We ran r²SCAN on BaMg₂Ga (Cmcm, No. 63) and found that its reflectance (450 nm) is 61 %, its reflectance (550 nm) is 56 %, its reflectance (633 nm) is 56 % and its reflectance (650 nm) is 57 %.
We ran r2SCAN+U on CrSbO₄ (I4₁md, No. 109) and found that its electron density of states mass is 0.39 m_e, its effective density of conduction states at 300 K is 6e+18 per cm³, its distance to the next conduction band of its spin is 1.57 eV, its hole mass is 3.0 m_e, its hole density of states mass is 3.1 m_e and its effective density of valence states at 300 K is 1.3e+20 per cm³.
We ran r2SCAN+rVV10 on V (110)/Ta₂O₅ (110) (remark: this method failed a lab check: a work of adhesion's change between two substrates) and found that its work of separation is 2.58 J/m², its work of adhesion (at most twice the metal's surface energy) is 2.58 J/m² and its contact angle is 97 degrees.
When substitutional promethium on the mercury site in MgHgZn₂S₄ (I4̄2m, No. 121) is calculated with r2SCAN with HSE06 band edges (remark: further charges may be stable; 4f levels left out), the transition level above valence band (+1/-1) is 2.62 eV and the transition level below conduction band (+1/-1) is 0.06 eV.
We ran r2SCAN+rVV10 on Y₄InS₂ (Cmcm, No. 63) and found that its field gradient Vzz (In) is 6.70 ×10²¹ V/m², its field gradient's asymmetry (In) is 0.10, its quadrupole coupling size (In) is 125 MHz, its highest NQR line (In) is 20.8 MHz, its field gradient Vzz (S) is -1.17 ×10²¹ V/m² and its field gradient's asymmetry (S) is 0.78.
When ZrCr5P3 (P21/m) is calculated with r²SCAN, the interband ε2 (3 eV) is 15 and the interband ε2 (5 eV) is 9.5.
When NaCoH2BP2O9 (P21/c) is calculated with r2SCAN+U, the bulk over shear modulus is 1.92, the longitudinal sound speed is 6.07 km/s, the transverse sound speed is 3.37 km/s, the mean sound speed is 3.75 km/s, the Debye temperature is 508 K and the minimum lattice thermal conductivity is 1.5 W/(m K).
We ran r²SCAN on Ta₂Te (P4/nmm, No. 129) and found that its highest phonon energy is 23 meV.